Calculated properties

formula & symmetry & method & result \\
\hline
V$_8$Fe & #139 & DFT-r2SCAN & ħω_p 5.30 eV; √⟨v_F²⟩ 3.60 ×10⁵ m/s; ρλ 7.06 ×10⁻¹⁶ Ω m²; plasma frequency along the direction where it is lowest 4.63 eV; maximum plasma frequency 6.43 eV; resistivity × MFP along the best axis 4.50 ×10⁻¹⁶ Ω m² \\
CoRuO4 & Pnc2 & r²SCAN+U & largest spin magnetic moment in an atom-centered sphere 2.39 μ_B; mean spin splitting ⟨ΔE$_s$⟩ of the filled bands (topmost 1 eV) 0.070 eV; mean spin-splitting energy over the first 1 eV of the unoccupied bands 0.047 eV; maximum spin polarisation of the current 18 %; energy of the lowest competing magnetic order relative to the lowest altermagnetic order 11 meV per magnetic atom \\
Ge2Si5C & Pmm2 & DFT-HSE06 & mean atomic volume 18 Å³/atom \\
Im$\bar{3}$m Mo(110)/Fm$\bar{3}$m Co$_2$MnSi(110) interface & - & r²SCAN+rVV10 & ideal work of separation 5.00 J m⁻²; smallest cross-interface atomic separation 2.50 Å; junction contact potential -0.21 eV \\